With PBEsol, we obtain for WRu (R-3m) a unit cell volume (hexagonal axes) of 87.57 Å³ and a number of formula units Z of 3. Calculations on Na2TiS3 (C2/m) with r2SCAN+rVV10 yield a conventional cell volume of 460.3 Å³, a number of formula units Z of 4 and a volume per atom of 19.18 Å³. With PET-OMAD-S (machine-learned potential), we obtain for PtHg4Cu3 (Pmmm) a volume of the unit cell of 129.2 Å³ and a number of formula units Z of 1. With r2SCAN, we obtain for MnRhGe (Ima2) a unit cell volume of 528.8 Å³ and a number of formula units Z of 12. Calculations on Pr2MoC2 (P4_2/mnm) with r2SCAN yield a cell volume (20 atoms) of 360.0 Å³. Calculations on PdSiS (Pca2_1) with r2SCAN yield a unit cell volume (Z = 4) of 197.3 Å³. Calculations on PdAsSe (P2_13) with r2SCAN yield a volume of the unit cell (Z = 4) of 231.7 Å³ and a volume per atom of 19.31 Å³. Calculations on orthorhombic tridymite (SiO2) (C222_1) with PBE yield a unit cell volume (Z = 8) of 376.8 Å³. Calculations on ZrTa6W (Pm-3) with SCAN+rVV10 yield a unit cell volume of 144.4 Å³ and a number of formula units Z of 1. With r2SCAN, we obtain for Mg2Cd3S5 (Imm2) a unit cell volume of 485.1 Å³ and a number of formula units Z of 2. Calculations on Na4SnSe4 (P-421c) with r2SCAN+rVV10 yield a cell volume (Z = 2) of 475.4 Å³. Calculations on PbMgS2 (P3m1) with PBEsol yield a cell volume (4 atoms) of 110.9 Å³.